DFT results

Bi2O2(C4O4) (C2/m) by r²SCAN+rVV10 → energy above the convex hull 274 meV/atom, energy of cohesion 5.32 eV atom⁻¹, calculated density 5.74 g/cm³, formation energy per atom including spin-orbit coupling -0.831 eV atom⁻¹
interface between Ir2Si and Si (111), with segregated La by r2SCAN → interfacial energy σ -1.01 J/m^2